Compound  Space group  Case  Functional  Remark  Result
ZnNiP4O12  C2/c  -  DFT-HSE06  -  theoretical band gap 6.14 eV
YLaBC2(100) surface  I4mm  d_slab = 7.5 Å  HSE12  doubtful: it includes the strain energy of another functional's geometry  surface energy 1.37 J m-2
BiSe2  C2/m  -  GW (G0W0@r2SCAN)  -  theoretical direct gap Eg^dir 0.82 eV; renormalisation factor Z at the valence-band maximum 0.75; QP weight at the CBM 0.78; theoretical band gap with SOC 0.50 eV; theoretical Eg^dir (with SOC) 0.73 eV
Ir2MnCa2  Immm  -  r2SCAN+SOC  -  MCA constant 5.23 MJ/m³; magnetic anisotropy energy (MAE) 3.4 meV per magnetic atom
Zr4CdGa  I422  -1% uniaxial strain along [110]  HSEsol+SOC  -  theoretical band gap 0.00 eV
Pd3La2Ca  P4/mmm  -  DFT-r2SCAN  -  g(EF) 0.55 per eV per atom
KLaTe2  R-3m  at 300 K  r2SCAN+rVV10  -  cutoff frequency for 50% of the phonon heat transport 49 cm-1; cutoff frequency for 90% of the phonon heat transport 98 cm-1
GaSb/GaAs0.25Sb0.75 on GaSb(001)  -  -  HSE06+SOC  -  CBM of GaAs0.25Sb0.75 relative to GaSb -0.292 eV; VBM of GaSb relative to GaAs0.25Sb0.75 0.028 eV; theoretical energy gap of GaSb 0.589 eV; theoretical energy gap of GaAs0.25Sb0.75 0.325 eV
B2 MgLa  -  -  DFT-r2SCAN  -  maximum phonon energy 25 meV
WMoSc2Mg2O8  C2/m  -1.5% axial strain in the [010] direction  DFT-r2SCAN  not the ground state  average volume per atom 11.6 Å3/atom
Na2PtSe2  Cmc21  +2.4% uniaxial strain along [010]  DFT-PBEsol  -  lowest Γ-point phonon frequency excluding acoustic modes (imaginary reported as negative) 20.58 cm-1
GaInAs2  Pmm2  neutral point defect In(As) (next to 4 Ga), supercell size: 24 atoms, reference: pure elements  optB88-vdW  doubtful: it includes the strain energy of another functional's geometry  formation energy 2.17 eV